Simulation summary

Task: estimate the r2SCAN result for Cu2WO5 (copper tungsten oxide) (C2/m).
Answer: shortest W–O bond length 1.75 Å and shortest Cu–O bond length 1.90 Å